Simulation summary

r²SCAN run on triclinic IrSi3As2 (#1), at 600 K finished: lattice thermal conductivity = 8.1 W/(m K), isotopically pure lattice thermal conductivity = 8.2 W/(m K), lattice thermal conductivity κL for 100 nm grains = 4.6 W/(m K), lattice component of thermal diffusivity = 3.7 mm²/s, heat capacity at constant volume (Cv) = 2.20 MJ/(m³ K), heat-capacity-weighted phonon–phonon linewidth in per cent of frequency = 0.98
r²SCAN run on tetragonal Pd2Gd2O5 (#84), at 600 K finished: lattice thermal conductivity along the a axis = 2.9 W/(m K), lattice thermal conductivity along the b axis = 2.9 W/(m K), lattice part of the thermal conductivity along c = 4.2 W/(m K)
r2SCAN+rVV10 run on Cs3Mg2Cl7 (I4/mmm), at 300 K finished: lattice thermal conductivity = 1.2 W/(m K), isotopically pure lattice thermal conductivity = 1.2 W/(m K), lattice thermal conductivity κL for 100 nm grains = 1.0 W/(m K), lattice component of thermal diffusivity = 0.86 mm²/s, heat capacity at constant volume (Cv) = 1.39 MJ/(m³ K), heat-capacity-weighted phonon–phonon linewidth in per cent of frequency = 4.9
r²SCAN run on Cu2GeS3 (Cmc21), at 300 K finished: lattice thermal conductivity = 6.9 W/(m K), isotopically pure lattice thermal conductivity = 6.9 W/(m K), lattice thermal conductivity κL for 100 nm grains = 2.9 W/(m K), lattice component of thermal diffusivity = 3.3 mm²/s, heat capacity at constant volume (Cv) = 2.05 MJ/(m³ K), heat-capacity-weighted phonon–phonon linewidth in per cent of frequency = 3.3; vs measured: Cu2GeS3 (high-temperature modification, F-43m): thermal conductivity 1.2 W/(m K) (sample with excess chalcogen)
r2SCAN+U run on trigonal ScFeAg2O4 (#164), at 600 K finished: lattice thermal conductivity = 8.7 W/(m K), isotopically pure lattice thermal conductivity = 8.7 W/(m K), lattice thermal conductivity κL for 100 nm grains = 6.3 W/(m K), lattice component of thermal diffusivity = 2.9 mm²/s, heat capacity at constant volume (Cv) = 2.97 MJ/(m³ K), heat-capacity-weighted phonon–phonon linewidth in per cent of frequency = 5.7
r2SCAN+rVV10 run on BaMg2Se3 (Immm), at 600 K finished: lattice thermal conductivity = 1.2 W/(m K), isotopically pure lattice thermal conductivity = 1.2 W/(m K), lattice thermal conductivity κL for 100 nm grains = 0.97 W/(m K), lattice component of thermal diffusivity = 0.76 mm²/s, heat capacity at constant volume (Cv) = 1.56 MJ/(m³ K), heat-capacity-weighted phonon–phonon linewidth in per cent of frequency = 7.1
r²SCAN run on tetragonal ZnYAsO (#129), at 600 K finished: lattice thermal conductivity = 2.7 W/(m K), isotopically pure lattice thermal conductivity = 2.7 W/(m K), lattice thermal conductivity κL for 100 nm grains = 2.2 W/(m K), lattice component of thermal diffusivity = 1.2 mm²/s, heat capacity at constant volume (Cv) = 2.33 MJ/(m³ K), heat-capacity-weighted phonon–phonon linewidth in per cent of frequency = 5.3
r²SCAN run on orthorhombic BeZnSe2 (#31), at 300 K finished: lattice thermal conductivity = 18 W/(m K), isotopically pure lattice thermal conductivity = 19 W/(m K), lattice thermal conductivity κL for 100 nm grains = 7.4 W/(m K), lattice component of thermal diffusivity = 9.6 mm²/s, heat capacity at constant volume (Cv) = 1.84 MJ/(m³ K), heat-capacity-weighted phonon–phonon linewidth in per cent of frequency = 0.66